Simulation summary

According to r2SCAN on a learned potential's paths, palladium vacancy migration in MnPd2 in Pnma, #62 (path: the easiest that leads in all three directions) has a migration energy for three-dimensional diffusion of 1.13 eV.
According to r2SCAN on a learned potential's paths, oxygen vacancy migration in rynersonite (CaTa2O6) (ion charge: -2, path: the easiest that leads in all three directions) has a migration energy for three-dimensional diffusion of 1.33 eV.
At the r2SCAN on a learned potential's paths level, Mg migration by the interstitial mechanism in Mg2Si in Pnma (path: the easiest that leads in all three directions) shows a migration energy for three-dimensional diffusion of 0.78 eV.